PaTaO5 (space group C2/c) by DFT-r2SCAN -> formation energy from the elements -3.50 eV atom⁻¹
MnRhAs (space group #129) by DFT-r2SCAN -> formation energy from the elements -0.47 eV atom⁻¹
PdPt2Ag (space group #166) by DFT-r2SCAN -> formation energy from the elements -0.04 eV atom⁻¹
ordered CuSe0.5S0.5 (space group #115) by DFT-r2SCAN -> formation energy from the elements -0.24 eV atom⁻¹
Rb2HfI6 (space group #164) by r2SCAN+rVV10 -> formation energy from the elements -1.36 eV atom⁻¹
VNiSb2 (space group #164) by r2SCAN+rVV10 -> formation energy from the elements -0.20 eV atom⁻¹
Y2PtC (space group #194) by DFT-r2SCAN -> formation energy from the elements -0.74 eV atom⁻¹
Ti3B6H (space group #146) by DFT-r2SCAN -> formation energy from the elements -0.84 eV atom⁻¹